Computed values

formula; space group; method; remark; net magnetic moment [μB/formula unit]
triclinic Hf₁₄ZrOsO₃₂; P1; r²SCAN; -; 0.00
orthorhombic KTlCu₂O₂; Imm2; r²SCAN; -; 0.00
orthorhombic Zr₂Co₂BeSi; Pmc2₁; r²SCAN; -; 0.08
orthorhombic Ti₅VFe₆; Immm; r²SCAN; "doubtful; another spin order may be lower"; 0.86
tetragonal ZrCr₂H₄; I4₁/a; r²SCAN; -; 0.00
rhombohedral nickel metasilicate; R3c; r²SCAN; another spin order may be lower; 2.0
BaUNpS6; P-31c; r2SCAN+rVV10; -; 0.00
tetragonal SrPd₂As₂; I4/mmm; r²SCAN; -; 0.00
orthorhombic NbNiPt₆; Fmmm; r²SCAN; -; 0.00
ilmenite-type CaPbO3; R-3; r²SCAN; -; 0.00
monoclinic Mg₃VO₄; P2/m; HSE; -; 0.00
tetragonal Co₃Zn₅Ga₄; P4/mmm; r²SCAN; -; 0.00
tetragonal Na₂ZnSn₄Ge; I4̄2d; r²SCAN; -; 0.00
orthorhombic V₃GeH₂; Ama2; r²SCAN; -; 0.00
trigonal CoAs₂O₆; P3̄1m; r2SCAN+rVV10; not the ground state; 3.00
hexagonal Ho₃Mg₃PtIn₂; P6̄2m; r²SCAN; 4f moments left out; 0.00
orthorhombic Cs₂NaAl₂AsSe₃; Pnma; r2SCAN+rVV10; -; 0.00
Cu2MgSnSe4; I-42m; HSE; -; 0.00
hexagonal Zr₅Pb₃; P6₃/mcm; r²SCAN; -; 0.00
orthorhombic sodium selenate; Fddd; r2SCAN+rVV10; -; 0.00
AgP2VS6; P2/c; BEEF-vdW; other calculations of this phase find no net moment; 2.00
cubic SrCaPt; F4̄3m; GGA-PBEsol; -; 0.00
tetragonal Ra₂TiPoO₆; P4mm; r2SCANh; -; 0.00
monoclinic LiLa₂MnO₆; P2₁/c; r2SCAN+U; -; 2.0